First-principles data

When V3NiO8 in Cm is calculated with DFT (PBEsol), the net spin moment is 0.25 μB/atom.

We ran DFT (r2SCAN) on Fe₅Sn₇ in I4mm and found that its net spin moment is 0.00 μB/atom.

We ran vdW-DF-cx on GeReS3 in P21/c and found that its net spin moment is 0.00 μB/atom.

When Rb₂La₂Ti₃O₁₀ in I4/mmm is calculated with r²SCAN+U+rVV10, the net spin moment is 0.00 μB/atom.

We ran DFT (r2SCAN) on the (110) MoMnAs surface in F4̄3m (11.9 Å film) (remark: doubtful) and found that its net spin moment is 0.23 μB/atom.

When YFe₂Co₂B in Cmm2 is calculated with DFT (r2SCAN), the net spin moment is 0.00 μB/atom. Experiment gives YFe2Co2B (P6/mmm) a saturation moment per atom of 0.917 μB.

We ran DFT (r2SCAN) on Ru₂TaIn in Fm3̄m and found that its net spin moment is 0.00 μB/atom.

We ran DFT (r2SCAN) on YCo₂As₂ in P4/nmm and found that its net spin moment is 0.17 μB/atom.

When PbSb₄Te₇ in P3̄m1 is calculated with optB86b-vdW, the net spin moment is 0.00 μB/atom.

We ran DFT (PBEsol) on Ta₃Mn₂Fe in P4/mmm and found that its net spin moment is 0.10 μB/atom.

When TiNbMn₂ in P4/mmm is calculated with DFT (PBEsol), the net spin moment is 0.09 μB/atom.

We ran hybrid DFT (HSE06) on NaAgMnTe₂ in Cm and found that its net spin moment is 0.00 μB/atom.

We ran rev-vdW-DF2 on CoFCl in P2₁/m (spins up-up-down-down) and found that its net spin moment is 0.00 μB/atom.

We ran DFT (r2SCAN) on La₂B₅ in P2₁/c and found that its net spin moment is 0.03 μB/atom.

When Gd2Cl3 in C2/m is calculated with r²SCAN+rVV10, the net spin moment is 0.00 μB/atom.

We ran DFT (r2SCAN) on LiCu2F6 in P42/mnm and found that its net spin moment is 0.00 μB/atom.